Calculated properties

1. Sr2AgGa3Ge4 (P-4m2, No. 115): r²SCAN heat of formation -0.35 eV atom⁻¹
2. Ti2VC2 (C2/m, No. 12), (001) slab, 11.0 Å thick film: r²SCAN average nearest-neighbor distance 1.975 Å, slab thickness between the outermost nuclei 9.742 Å, shortest interatomic distance 1.806 Å
3. bismuth germanate (Bi4Ge3O12) (I-43d, No. 220): r²SCAN K0 57 GPa
4. Co4NiPt3 (I4/mmm, No. 139), double counting: fixed, bands: r2scan, kelvin: 600: r²SCAN+DMFT at 600 K with a fixed double counting, paramagnetic DMFT spectral gap in the paramagnetic state 0.0 eV, max. long-lived local moment mz (DMFT, PM phase) 0.90 μB, largest DMFT instantaneous local moment m_inst along the spin quantisation axis 1.66 μB